DFT results

At the r²SCAN level, La2Ni3RhP4 [P-4m2] shows a maximum ρλ over the transport axes of 42.9 ×10⁻¹⁶ Ω m² and a charge-current spin polarization Pj of 43 %.
At the r²SCAN level, Ba3In4Ge2 [C2/m] shows a maximum ρλ over the transport axes of 63.7 ×10⁻¹⁶ Ω m².
At the r²SCAN level, Sr2ScPt3Ge4 [P-4m2] shows a maximum ρλ over the transport axes of 33.9 ×10⁻¹⁶ Ω m².
According to r²SCAN, Sc2RhPt [P4/mmm] has a maximum ρλ over the transport axes of 12.2 ×10⁻¹⁶ Ω m².